Calculated properties

We ran DFT-PBEsol on rhombohedral Ag3AsO3 (space group R3c) and found that its conventional cell volume (hexagonal axes) is 579.5 Å³, its number of atoms in the cell is 42 and its volume per atom is 13.80 Å³.

We ran DFT-r2SCAN on Y3LiAl3Ge2 (space group P-62m) and found that its unit-cell volume is 180.0 Å³ and its number of atoms in the cell is 9.

When CoSiSe (space group P21/c) is calculated with r2SCAN+rVV10, the unit-cell volume (12 atoms) is 175.9 Å³.

When tetragonal Ti2NiTa (space group P4/mmm) is calculated with rev-vdW-DF2, the cell volume V is 61.48 Å³, the number of atoms in the cell is 4 and the volume per atom is 15.37 Å³.

When scheelite-type MoPbO4 is calculated with DFT-HSE06, the volume of the conventional unit cell is 363.8 Å³ and the number of atoms in the cell is 24.

When monoclinic Pt2SnHfSe8 (space group P2/m) is calculated with DFT (LDA), the unit cell volume is 263.9 Å³ and the number of atoms in the cell is 12.

We ran DFT-r2SCAN on tetragonal Th3Mn2N6 (space group I4/mmm) and found that its volume of the conventional unit cell (22 atoms) is 289.5 Å³.

When orthorhombic Cu3SI2 (space group Imm2) is calculated with DFT-r2SCAN, the cell volume V (Z = 2) is 283.1 Å³ and the volume per atom is 23.59 Å³.

We ran DFT-PBEsol on tetragonal AgZrGe (space group I4/mmm) and found that its volume of the conventional unit cell is 215.1 Å³ and its number of formula units Z is 4.

When MgSc (space group R-3m) is calculated with DFT-PBEsol, the cell volume (hexagonal axes, Z = 3) is 135.7 Å³ and the volume per atom is 22.62 Å³.

When orthorhombic Sr4SeTeS2 (space group Cmmm) is calculated with LDA+SOC, the unit cell volume is 460.5 Å³ and the number of formula units Z is 2.

When hexagonal SnGaZn2Zr2 (space group P-6m2) is calculated with PET-OMAD-S (machine-learned potential), the unit cell volume (6 atoms) is 107.4 Å³.

When MgZn3STe3 (space group Pm) is calculated with DFT-HSE06, the cell volume V is 220.3 Å³ and the number of atoms in the cell is 8.

When tetragonal GaB2As2Sb (space group I-4m2) is calculated with DFT-r2SCAN, the unit-cell volume is 217.2 Å³ and the number of formula units Z is 2.

When vacancy-ordered double perovskite Cs2PbCl6 (space group Fm-3m) is calculated with DFT-HSE06, the volume of the conventional unit cell (36 atoms) is 1234 Å³ and the volume per atom is 34.28 Å³.

We ran DFT-r2SCAN on UNbN2 (space group R-3m) and found that its cell volume (hexagonal axes, Z = 3) is 149.6 Å³ and its volume per atom is 12.47 Å³.

We ran DFT-HSE06 on orthorhombic AlZnNO (space group Pmc21) and found that its unit cell volume (Z = 2) is 88.68 Å³.

When orthorhombic MgBaGe (space group Pnma) is calculated with DFT-PBE, the unit-cell volume (12 atoms) is 346.3 Å³ and the volume per atom is 28.86 Å³.

When rhombohedral KHCl2 (space group R-3m) is calculated with DFT-HSE06, the unit-cell volume (hexagonal axes) is 377.5 Å³, the number of atoms in the cell is 12 and the volume per atom is 31.46 Å³.

When rhombohedral CdMg3TeS3 (space group R3m) is calculated with vdW-DF3-opt2, the unit cell volume (hexagonal axes, 24 atoms) is 617.9 Å³.

When monoclinic Fr5BrClI3 (space group Cm) is calculated with DFT-r2SCAN, the volume of the unit cell is 1127 Å³, the number of formula units Z is 2 and the volume per atom is 56.37 Å³.

When Hg7Se6Te (space group R3m) is calculated with DFT-r2SCAN, the unit cell volume (hexagonal axes, Z = 3) is 1276 Å³.

When Cs2CdGe3Se8 (space group P212121) is calculated with DFT-r2SCAN, the cell volume is 1849 Å³ and the number of atoms in the cell is 56.

We ran AM05 on rhombohedral TiCdN2 (space group R-3m) and found that its volume of the conventional unit cell (hexagonal axes) is 134.4 Å³, its number of atoms in the cell is 12 and its volume per atom is 11.20 Å³.